First-principles data

We ran r²SCAN on Al2TaN4H2 (R-3m) and found that its cell volume V (hexagonal axes) is 327.0 Å³ and its number of atoms in the cell is 27. We ran rVV10 on Sn2HfSiS2Se6 (Cm) and found that its conventional cell volume (Z = 2) is 605.6 Å³. We ran r²SCAN on La3Sn (Pm-3m) and found that its volume of the unit cell is 128.6 Å³, its number of atoms in the cell is 4 and its volume per atom is 32.16 Å³. We ran PET-MAD-S 1.6 (machine-learned potential) on GeSb2SeTe3 (Imm2) and found that its volume of the unit cell (Z = 2) is 441.0 Å³.